Computed values

compound	method	remark	result
N-terminated diamond(001)–Ir2Si interface	r2SCAN with HSE06 band edges	this method failed its lab check	ΦBn 3.16 eV; ΦBp 2.14 eV
L12 CuAu3(100)/defect chalcopyrite ZnAl2Te4(100)	r2SCAN+rVV10 with HSE06 band edges	this method failed a lab check: a barrier's change between two metals on one substrate	ΦBn 1.30 eV; ΦBp 0.897 eV
6H-SiC(000-1)–ScNiSi interface	r2SCAN with HSE06 band edges	this method failed its lab check	ΦBn 1.07 eV; ΦBp 1.84 eV
Pb(001) on Ti-terminated PbTiO3(100)	r2SCAN+rVV10 with HSE06 band edges	-	ΦBn 1.00 eV
Sn(100) on CaWO4(112)	r2SCAN+rVV10 with HSE06 band edges	-	ΦBn 1.37 eV
rock-salt PaN(110)/cubic CdS(110)	r2SCAN+rVV10 with HSE06 band edges	this method failed a lab check: a barrier's change between two metals on one substrate	ΦBn 0.01 eV; ΦBp 2.10 eV
Ir(111) contact to single-layer GaS	r2SCAN+rVV10 with HSE06 band edges	this method failed a lab check: a barrier's change between two contacts, against spectra	ΦBn 0.942 eV; ΦBp 2.333 eV
YNi3 on Si(111)	r2SCAN with HSE06 band edges	this method failed its lab check	ΦBn 0.48 eV; ΦBp 0.64 eV
delafossite PtCoO2(0001)/monoclinic In2Ge2O7(010)	r2SCAN+rVV10 with HSE06 band edges	this method failed a lab check: a barrier's change between two metals on one substrate	ΦBn 0.495 eV; ΦBp 3.38 eV
fcc Rh(110)/rhombohedral TiNb3O6(10-11)	r2SCAN+rVV10 with HSE06 band edges	this method failed a lab check: a barrier's change between two metals on one substrate	ΦBn 0.906 eV; ΦBp 0.443 eV
amorphous Zr0.8Er0.2O1.9 on monolayer MoS2	r2SCAN with hybrid band edges	a learned potential made the glass; this method failed its lab check; 4f levels left out	electron tunneling barrier 2.247 eV; hole tunneling barrier 1.257 eV
BP(001)–Ir interface	r2SCAN with HSE06 band edges	this method failed a lab check: a barrier's change between two contacts on one III–V crystal; this method failed a lab check: a barrier's change between two nitrides or other such compounds on Si or Ge	ΦBn 1.18 eV; ΦBp 0.767 eV
P21/c MoO2(010) on P63/mmc GaS(0001)	r2SCAN+rVV10 with HSE06 band edges	this method failed a lab check: a barrier's change between two metals on one substrate	ΦBn 2.12 eV; ΦBp 0.15 eV
Ga2AsP(110)–Er interface	r2SCAN with HSE06 band edges	this method failed a lab check: a barrier's change between two contacts on one III–V crystal; this method failed a lab check: a barrier's change between two nitrides or other such compounds on Si or Ge; 4f levels left out	ΦBn 0.77 eV; ΦBp 1.03 eV
Pm-3m Cu3Au(100) on Fm-3m SrO(100)	r2SCAN+rVV10 with HSE06 band edges	this method failed a lab check: a barrier's change between two metals on one substrate	ΦBn 2.54 eV; ΦBp 2.24 eV
cubic HfN(100)/chalcopyrite AgInTe2(110), lattice match 2	r2SCAN+rVV10 with HSE06 band edges	this method failed a lab check: a barrier's change between two metals on one substrate	ΦBn -0.144 eV; ΦBp 0.940 eV